Simulation summary

Calculations on Cr8Hf7RuF48 (chromium hafnium ruthenium fluoride) (No. 2) with r2SCAN+U (remark: the magnetic order is undecided) yield a total spin moment of 30.00 μB/formula unit. Calculations on Ag2FeSnSe4 (silver iron tin selenide) (No. 31) with r2SCAN+rVV10 yield a total spin moment of 0.00 μB/formula unit. With r2SCAN+U+rVV10, we obtain for CrSbO4 (No. 113) a total spin moment of 0.00 μB/formula unit. With r2SCAN, we obtain for Na2Ta3S6 (sodium tantalum sulfide) (No. 189) a total spin moment of 0.00 μB/formula unit. Calculations on intermetallic HfZrV4 (No. 216) with PBEsol yield a total spin moment of 0.00 μB/formula unit. Calculations on PdNi4 (C2/m) with LDA (remark: another spin order may be lower) yield a total spin moment of 2.87 μB/formula unit. With HSE06, we obtain for TiAlO3 (titanium aluminum oxide) (No. 161) (remark: another spin order may be lower) a total spin moment of 1.0 μB/formula unit. With PBEsol, we obtain for Ca7NiGe (P-6m2) a total spin moment of 0.00 μB/formula unit. With r2SCAN, we obtain for CaBe4CN2 (No. 164) a total spin moment of 0.00 μB/formula unit. Calculations on LiPH2 (No. 44) with r2SCAN+rVV10 yield a total spin moment of 0.00 μB/formula unit. With r2SCAN, we obtain for Ta9Au2 (R-3m) a total spin moment of 0.00 μB/formula unit. Calculations on Ta2Fe5SiB2 (No. 127) with r2SCAN yield a total spin moment of 0.00 μB/formula unit. With r2SCAN, we obtain for intermetallic Sc3Sn (No. 194) a total spin moment of 2.38 μB/formula unit. With r2SCAN, we obtain for MgZn2Te3 (magnesium zinc telluride) (No. 9) a total spin moment of 0.00 μB/formula unit. With LDA, we obtain for intermetallic MnIr3 (No. 63) a total spin moment of 0.00 μB/formula unit. With r2SCAN, we obtain for NaTaTeO6 (No. 4) a total spin moment of 0.00 μB/formula unit. Calculations on intermetallic Sc2MnCo2Sn (No. 164) with PBEsol+SOC (remark: another spin order may be lower) yield a total spin moment of 4.19 μB/formula unit. With LDA, we obtain for SnVS4 (tin vanadium sulfide) (No. 187) a total spin moment of 0.00 μB/formula unit. With r2SCAN, we obtain for SrCa2O3 (P-3m1) a total spin moment of 0.00 μB/formula unit. Calculations on YIrW3O12 (R-3) with r2SCAN yield a total spin moment of 0.00 μB/formula unit. Calculations on CaFeC (calcium iron carbide) (No. 129) with r2SCAN+rVV10 yield a total spin moment of 0.00 μB/formula unit. With PBEsol, we obtain for PtCrO2 (platinum chromium oxide) (No. 166) (remark: not the ground state) a total spin moment of 2.93 μB/formula unit. Calculations on TbTm4OsTe4 (terbium thulium osmium telluride) (No. 8) with r2SCAN+rVV10 (remark: 4f moments left out; the magnetic order is undecided) yield a total spin moment of 0.85 μB/formula unit. With AM05, we obtain for HfVO4 (hafnium vanadium oxide) (No. 109) a total spin moment of 1.00 μB/formula unit.